Calculated properties

CdV4GaC2 in P-6m2
functional: DFT-PBEsol
unit-cell volume (8 atoms): 97.78 Å³
volume per atom: 12.22 Å³

Ca5Mg in C2/m
functional: HSEsol
remark: doubtful: it relaxed to a cell whose proportions differ from the given one's by over 8%
volume of the conventional unit cell (12 atoms): 469.0 Å³